At the r²SCAN level, Co1 In2 [Fddd] shows a first-shell Co bond distance (max.) of 2.750 Å.